Within BLYP, Nb₂WTaC₄ [Cm] is found to have a unit-cell volume of 188.3 Å³ and a number of formula units Z of 2. Au₆LiAg [Cmmm] was studied in DFT (r2SCAN), where its unit-cell volume equals 271.9 Å³ and its number of formula units Z equals 2. Within DFT (PBEsol), NiSbS₄ [P2/m] is found to have a unit-cell volume of 111.2 Å³ and a number of formula units Z of 1. Within DFT (r2SCAN), Pd₂PtSb [P4/mmm] is found to have a unit-cell volume (Z = 1) of 65.44 Å³ and a volume per atom of 16.36 Å³. Within DFT (r2SCAN), HfZrCo₆B₄ [P6/mmm] is found to have a unit-cell volume (12 atoms) of 121.1 Å³. AlBNAs [P3m1] was studied in DFT (r2SCAN), where its unit-cell volume (Z = 3) equals 155.4 Å³. Within SCAN, Cs₂AuSbCl₆ [Fm-3m] is found to have a unit-cell volume (Z = 4) of 1207 Å³. NaSbN₂ [R-3m] was studied in DFT (r2SCAN), where its unit-cell volume (hexagonal axes, 12 atoms) equals 149.4 Å³ and its volume per atom equals 12.45 Å³. Within DFT (r2SCAN), Hf₂Cd [I4/mmm] is found to have a unit-cell volume (6 atoms) of 129.6 Å³. Co₄P₄Te₃Se [Pc] was studied in DFT (r2SCAN), where its unit-cell volume equals 393.5 Å³ and its number of formula units Z equals 2. C₂₀H₁₅Br₂NO [P-1] was studied in r²SCAN+rVV10, where its unit-cell volume (78 atoms) equals 850.2 Å³. Within DFT (PBEsol), L21 TiFe₂Ge is found to have a unit-cell volume (16 atoms) of 186.3 Å³. Within DFT (r2SCAN), Ag₂Se [Fm-3m] is found to have a unit-cell volume of 261.0 Å³, a number of atoms in the cell of 12 and a volume per atom of 21.75 Å³. Within MACE-MPA-0 (machine-learned potential), TaNbAsP [P3m1] is found to have a unit-cell volume of 65.35 Å³, a number of formula units Z of 1 and a volume per atom of 16.34 Å³. Within MACE-MPA-0 (machine-learned potential), RhNiMg₂ [P4/mmm] is found to have a unit-cell volume of 59.10 Å³ and a number of formula units Z of 1. SnGe₆C [P3m1] was studied in DFT (r2SCAN), where its unit-cell volume equals 168.9 Å³ and its number of formula units Z equals 1. K₄SnPbSe₂Te₂ [Pm] was studied in hybrid DFT (HSE06), where its unit-cell volume (10 atoms) equals 409.5 Å³. Within SevenNet-l3i5 (machine-learned potential), Au [Im-3m] is found to have a unit-cell volume (2 atoms) of 36.58 Å³. Within DFT (PBEsol), Zr₃ZnO [Cmcm] is found to have a unit-cell volume (20 atoms) of 329.4 Å³ and a volume per atom of 16.47 Å³. SrAl₃ [P6₃/mmc] was studied in DFT (r2SCAN), where its unit-cell volume equals 525.8 Å³ and its number of atoms in the cell equals 24. LiAg₂Si [Fm-3m] was studied in MACE-MPA-0 (machine-learned potential), where its unit-cell volume equals 248.9 Å³, its number of atoms in the cell equals 16 and its volume per atom equals 15.55 Å³. Within r²SCAN+rVV10, stannite-type Cu₂CdSnSe₄ is found to have a unit-cell volume (16 atoms) of 387.2 Å³ and a volume per atom of 24.20 Å³. Within DFT (PBE), Sc₃V₂Ni₁₅ [R-3m] is found to have a unit-cell volume (hexagonal axes, 60 atoms) of 725.4 Å³. ZrTi₂Se₆ [C2/m] was studied in rev-vdW-DF2, where its unit-cell volume (Z = 2) equals 423.2 Å³.